Computed values

DFT (r2SCAN) run on SnZnSe2 in #123 finished: unit-cell volume = 92.28 Å³, number of atoms in the cell = 4
hybrid DFT (HSE06) run on La4Zr3ScBi2Sb2 in C2 finished: unit-cell volume (Z = 2) = 691.4 Å³
DFT (PBEsol) run on BaIr3B2 in P6/mmm finished: unit-cell volume = 83.91 Å³, number of atoms in the cell = 6
DFT (r2SCAN) run on BaZn2Si in #194 (remark: doubtful) finished: unit-cell volume (8 atoms) = 188.2 Å³, volume per atom = 23.52 Å³
DFT (r2SCAN) run on Eu2As2O7 in #12 finished: unit-cell volume = 351.6 Å³, number of formula units Z = 2, volume per atom = 15.98 Å³
r2SCAN+rVV10 run on PdPtAg2 in #166 finished: unit-cell volume (hexagonal axes, Z = 3) = 188.5 Å³
DFT (PBE) run on PrNiGe in #194 finished: unit-cell volume (6 atoms) = 125.2 Å³
DFT (r2SCAN) run on PrMg2 in #139 finished: unit-cell volume (6 atoms) = 164.1 Å³